Computed values

Within r2SCAN+rVV10, Cs2Ge2S5 [C2/c] is found to have a root mean square displacement (RMSD) of Cs along the crystallographic a axis at 298 K of 0.183 Å, an rms displacement u<sub>rms</sub> of Cs along [010] at T = 298 K of 0.182 Å, a square root of the c-axis mean-square displacement (MSD) of Cs at 298 K of 0.168 Å, a root mean square displacement (RMSD) of Ge along the crystallographic a axis at 298 K of 0.141 Å, an rms displacement u<sub>rms</sub> of Ge along [010] at T = 298 K of 0.138 Å and a square root of the c-axis mean-square displacement (MSD) of Ge at 298 K of 0.141 Å.
BaZn(CN<sub>2</sub>)<sub>2</sub> [Pbca, no. 61] was studied in r²SCAN, where its root mean square displacement (RMSD) of Ba along the crystallographic a axis at 298 K equals 0.111 Å, its rms displacement u<sub>rms</sub> of Ba along [010] at T = 298 K equals 0.102 Å, its square root of the c-axis mean-square displacement (MSD) of Ba at 298 K equals 0.098 Å, its root mean square displacement (RMSD) of Zn along the crystallographic a axis at 298 K equals 0.118 Å, its rms displacement u<sub>rms</sub> of Zn along [010] at T = 298 K equals 0.104 Å and its square root of the c-axis mean-square displacement (MSD) of Zn at 298 K equals 0.103 Å.
Within r2SCAN+U, DyVO<sub>3</sub> [Pnma, no. 62] is found to have a root mean square displacement (RMSD) of O along the crystallographic a axis at 298 K of 0.071 Å, an rms displacement u<sub>rms</sub> of O along [010] at T = 298 K of 0.073 Å and a square root of the c-axis mean-square displacement (MSD) of O at 298 K of 0.071 Å.
LaPdTl [P-62m] was studied in r²SCAN, where its square root of the c-axis mean-square displacement (MSD) of La at 298 K equals 0.094 Å, its root mean square atomic displacement (La, ⊥ c, 298 K) equals 0.103 Å, its square root of the c-axis mean-square displacement (MSD) of Pd at 298 K equals 0.111 Å, its root mean square atomic displacement (Pd, ⊥ c, 298 K) equals 0.113 Å, its square root of the c-axis mean-square displacement (MSD) of Tl at 298 K equals 0.112 Å and its root mean square atomic displacement (Tl, ⊥ c, 298 K) equals 0.100 Å.